## Ag<sub>2</sub>CaO<sub>4</sub> (I4<sub>1</sub>/a, No. 88), temperature: 300 K
r2SCAN results
phonon frequency at 50% of cumulative κ<sub>lat</sub> (grain size 100 nm): 83 cm-1
phonon frequency at 90% of cumulative κ<sub>lat</sub> (grain size 100 nm): 195 cm-1

## CdGeK<sub>2</sub>O<sub>4</sub> (I-4, No. 82), Ga incorporated on the Ge sublattice, 1 of 4 replaced
r2SCAN results
net μ<sub>spin</sub> per cell: 1 μ_B
maximum site-projected spin moment: 0.152 μ_B

## GePRu<sub>2</sub>Y (I4mm, No. 107)
HSE06 results
calculated E<sub>gap</sub>: 0.00 eV

## Bi<sub>2</sub>ErIO<sub>4</sub> (P4/mmm, No. 123), temperature: 600 K
r2SCAN results
median speed of heat-carrying phonons along the highest-κ direction: 1.7 km/s
median relaxation time τ of the heat carriers in the direction of maximum thermal conductivity: 3.6 ps

## half-Heusler FeTeTi
r2SCAN + SOC results
remark: The undoped crystal's own electrons and holes change the coefficient by 10 μV/K or more up to 10¹⁸ per cm³ at 900 K, and the second set's often at heavier doping and lower temperature too. Those values hang on the gap, and on giving electrons and holes the same relaxation time. r2SCAN usually makes a gap too narrow
undoped Seebeck coefficient at 900 K: -5 μV K⁻¹

## Te<sub>8</sub>V<sub>5</sub> (C2/m, No. 12), (001)-oriented surface, top layer half a layer of V, then Te
r2SCAN+rVV10 results
change in distance of the outermost V atoms from the slab midplane on relaxation: -1.88 Å

## InO<sub>16</sub>P<sub>4</sub>Tl<sub>3</sub> (P2/m, No. 10)
HSE06 results
calculated band gap including spin-orbit coupling: 2.90 eV

## C2/c Nb<sub>2</sub>O<sub>5</sub>(111)/R-3m YOF(0001)
r2SCAN+rVV10 results
separation work: 0.96 J/m^2
closest atomic contact across the interface: 2.09 Å
interface dipole (ID): 0.52 eV

## Mg2Ni2Ta2O9 (P-3c1)
r2SCAN+U results
mean atomic volume: 10.7 Å³/atom

## Ba<sub>3</sub>CoO<sub>9</sub>Ru<sub>2</sub> (Cmcm, No. 63), (110)-oriented surface, top layer half a layer of Ba<sub>2</sub>Co<sub>2</sub>, then O
r2SCAN+U results
site-projected magnetic moment of the outermost Co atoms: 2.30 μ_B
site-projected magnetic moment of the outermost Ru atoms: 1.38 μ_B

## CaNiSiN (P4/nmm)
r2SCAN results
unscreened plasma frequency: 3.47 eV
Fermi velocity v<sub>F</sub> (rms): 5.36 ×10⁵ m/s
ρ·λ: 23.0 ×10⁻¹⁶ Ω m²
lowest plasma frequency ω<sub>p</sub>: 2.54 eV
max. plasma freq.: 3.84 eV
resistivity scaling figure of merit ρλ for the best axis: 19.3 ×10⁻¹⁶ Ω m²

## glassy germanium-silicon-arsenic-selenium (19 at.% Ge, 11 at.% Si, 29 at.% As and 41 at.% Se)
r2SCAN+rVV10 results
remark: a learned potential made the glass; its conductivities tend to be high
κ<sub>min</sub> (Cahill-Pohl, 300 K): 0.34 W/(m·K)
high-temperature amorphous limit of thermal conductivity (Cahill–Pohl): 0.35 W/(m·K)
longitudinal acoustic (LA) sound velocity v<sub>LA</sub>: 2.72 km/s
S-wave velocity: 1.52 km/s

## CoLa<sub>3</sub>Zn (C2/m, No. 12), (100)-oriented surface, ISPIN = 1
r2SCAN results
surface energy γ: 0.69 J/m^2

## PtSi<sub>3</sub>Y<sub>3</sub> (C2/m, No. 12)
r2SCAN results
imaginary part of the interband dielectric function at 0.5 eV: 43
imaginary part of the interband dielectric function at 0.75 eV: 42
imaginary part of the interband dielectric function at 1 eV: 25
imaginary part of the interband dielectric function at 1.25 eV: 16
imaginary part of the interband dielectric function at 1.5 eV: 14
imaginary part of the interband dielectric function at 2 eV: 14

## La2MgTiO6 (P21/c), interstitial H
HSE06 results
remark: further charges may be stable
(1+/1−) level relative to the valence band maximum: 4.15 eV
(1+/1−) level's depth below the conduction band minimum: 0.79 eV

## Ba2InGaS5 (Cmc21)
r2SCAN+rVV10 results
E above hull: 29 meV atom⁻¹
cohesive energy per atom: 4.44 eV/atom
density: 4.53 g cm⁻³

## Sr2Pt4Zn3Si (P-4m2)
r2SCAN results
EFG tensor eigenvalue V<sub>zz</sub> for Sr: 0.66 ×10²¹ V/m²
Sr quadrupolar asymmetry parameter η<sub>Q</sub>: 0.66
abs(C<sub>Q</sub>) for Sr: 4.85 MHz
highest nuclear quadrupole resonance frequency of strontium: 0.779 MHz
Si quadrupolar asymmetry parameter η<sub>Q</sub>: 0.00

## AsCrS (P2<sub>1</sub>3, No. 198)
r2SCAN results
formation energy from the elements: -0.60 eV/atom

## zinc-blende GaAs (F-43m)
HSE06 + SOC results
intrinsic σ/τ at 900 K: 0.0017 ×10¹⁸ per Ω m s

## GaHfPt<sub>2</sub> (P6<sub>3</sub>/mmc, No. 194), lattice fixed to that of TiPt<sub>2</sub>Ga
HSE06 results
lowest optical-branch frequency at the BZ center (negative for an imaginary mode): 69.56 cm-1

## La<sub>2</sub>PTe (R-3m, No. 166), neutral Te monovacancy, 28-atom host supercell, chemical potentials taken from the elemental phases
r2SCAN results
E<sub>form</sub>: 4.41 eV

## Fm-3m Cu(110)/P4/mmm MnPd(110), coincidence cell 2
r2SCAN+rVV10 results
separation work: 3.07 J/m^2
closest atomic contact across the interface: 2.39 Å
interfacial contact potential: 0.358 eV

## Ru2Ge3 (Pbcn), at 300 K
r2SCAN results
median mean free path of heat-carrying phonons: 32 nm
median group velocity v<sub>g</sub> of the heat carriers: 2.9 km/s
median relaxation time of heat-carrying phonons: 11 ps

## Mn2TeO6 (P42/mnm)
r2SCAN results
shear modulus: 77 GPa
Young modulus: 203 GPa

## F<sub>6</sub>NiRb (R-3m, No. 166), lattice fixed to that of RbPdF<sub>6</sub>
optPBE-vdW results
density of states within about 0.2 eV of the Fermi energy: 1.070 states/eV per atom
spin polarization ratio near the Fermi energy: -88.88 %
maximum site-projected spin moment: 0.303 μ_B

## P21/m NbSe3(10-1) on P21/m HfTe3(001)
r2SCAN+rVV10 results
separation work: 0.29 J/m^2
closest atomic contact across the interface: 3.44 Å
interfacial contact potential: -0.39 eV

## MgIn2Sn6 (C2/m)
r2SCAN results
EFG tensor eigenvalue V<sub>zz</sub> for Mg: 3.57 ×10²¹ V/m²
Mg quadrupolar asymmetry parameter η<sub>Q</sub>: 0.03
abs(C<sub>Q</sub>) for Mg: 17.2 MHz
highest nuclear quadrupole resonance frequency of magnesium: 5.15 MHz
EFG tensor eigenvalue V<sub>zz</sub> for In: -7.23 ×10²¹ V/m²
In quadrupolar asymmetry parameter η<sub>Q</sub>: 0.01

## AuOSc<sub>2</sub>Ti (P4/mmm, No. 123)
r2SCAN results
electronic density of states at the Fermi level N(E<sub>F</sub>): 0.33 per eV per atom

## CsCuPbS<sub>2</sub> (P2/c, No. 13)
r2SCAN+rVV10 results
EFG tensor eigenvalue V<sub>zz</sub> for Cs: 4.64 ×10²¹ V/m²
Cs quadrupolar asymmetry parameter η<sub>Q</sub>: 0.87
abs(C<sub>Q</sub>) for Cs: 0.385 MHz
highest nuclear quadrupole resonance frequency of cesium: 0.076 MHz
EFG tensor eigenvalue V<sub>zz</sub> for Pb: 30.8 ×10²¹ V/m²
Pb quadrupolar asymmetry parameter η<sub>Q</sub>: 0.07

## CdZnTe<sub>2</sub>(001)–NbIr interface
r2SCAN results
interface energy per unit area: 1.12 J/m^2

## Al<sub>13</sub>Ba<sub>7</sub> (P-3m1, No. 164)
r2SCAN results
remark: has imaginary modes
min. phonon freq. (imag. as negative): -21 cm-1
largest phonon frequency in the Brillouin zone: 311 cm-1

## NbSb (P2<sub>1</sub>3, No. 198)
HSE03 results
mean atomic volume: 19.8 Å³/atom